Simulation summary

r²SCAN+rVV10 run on (La2O3)0.408(ZrO2)0.592 glass (remark: a learned potential made the glass) finished: density = 5.915 g/cm³, modulus of elasticity = 97.858 GPa, mean cationic coordination number ⟨CN⟩ = 6.502, mean bond distance = 2.332 Å, energy of formation from the elements = -3.717 eV atom⁻¹
HSE06 hybrid DFT run on sapphire (Al2O3), Hf_Al–Hf_Al finished: trap level E_t − E_v (2+/+) = 5.39 eV, trap depth E_c − E_t (2+/+) = 2.72 eV, trap level E_t − E_v (+/0) = 6.07 eV, trap depth E_c − E_t (+/0) = 2.03 eV, trap level E_t − E_v (0/−) = 7.02 eV, trap depth E_c − E_t (0/−) = 1.09 eV
r2SCAN meta-GGA run on zincblende BAs in F-43m, #216, interstitial Ta diffusion, singly positive finished: 3D migration barrier = 3.12 eV
r²SCAN+rVV10 with HSE06 band edges run on ScAl3N4 (010) [wurtzite (11-20)] on NiPS3 (001) finished: band offset VBM(ScAl3N4) − VBM(NiPS3) = 0.61 eV, band offset CBM(ScAl3N4) − CBM(NiPS3) = 2.66 eV
HSE06 hybrid DFT run on TlYO3 (thallium yttrium oxide) in R-3, #148 finished: calculated lowest direct bandgap = 3.19 eV, bandgap calculated with spin–orbit coupling (SOC) = 2.92 eV, calculated direct band gap with SOC = 3.19 eV
r2SCAN meta-GGA run on intermetallic Ir2Co3PtAl2 in Pmmm, #47 finished: magnetic moment = 0.82 μ_B/atom
r²SCAN+rVV10 run on FrCuAm2S4 (francium copper americium sulfide) in Cmcm, #63 finished: magnetic polarization J = 0.69 T, spin polarization ratio at the Fermi level = 100 %
r2SCAN meta-GGA run on CePuO5 (cerium plutonium oxide) in C2/c, #15 finished: effective electron mass in the b direction = 4.9 mₑ, electron effective mass along an axis tilted 4 degrees from [10−1] = 28 mₑ, electron effective mass along an axis tilted 7 degrees from [101] = 38 mₑ
HSE12s run on intermetallic Zr2TiGa in P4/mmm, #123, using the Zr2TiSn cell parameters finished: density of states within about 0.2 eV of the Fermi energy = 0.828 states/eV per atom
MACE-MPA-0 (machine-learned potential) run on Ca2PdAuP2 (calcium palladium gold phosphide) in P-6m2, #187 finished: wavenumber of the lowest-lying optical phonon at the Brillouin zone centre (negative if imaginary) = 62.89 cm⁻¹
r2SCAN meta-GGA run on Rb2NiPu3O12 (rubidium nickel plutonium oxide) in R-3m, #166 finished: magnetic polarization J = 0.23 T
r2SCAN meta-GGA run on Cu4SnP10 in R3m finished: ω_LO,max = 494 cm⁻¹
r2SCAN meta-GGA run on intermetallic Ba5Rh2 in C2/c, #15 finished: average Bader charge of Ba = 0.78 e, average Bader charge of Rh = -1.94 e
r2SCAN meta-GGA run on NbBa2OS3 in Immm, #71 finished: density of states at the Fermi level = 0.20 per eV per atom
r²SCAN+rVV10 run on Zr2AsSe2 in R-3m, #166 finished: Bader volume averaged over Zr sites = 13.8 Å^3, Bader volume averaged over As sites = 25.9 Å^3, Bader volume averaged over Se sites = 31.5 Å^3
r²SCAN with HSE06 band edges run on ordered Ga0.5Al0.5F3 in R-3, #148, Mg_Al defect, in the growth environment that most promotes this defect (remark: further charges may be stable) finished: formation energy in the 0 charge state with the Fermi level at the valence band maximum = 1.17 eV, formation energy in the -1 charge state with the Fermi level at the valence band maximum = 4.25 eV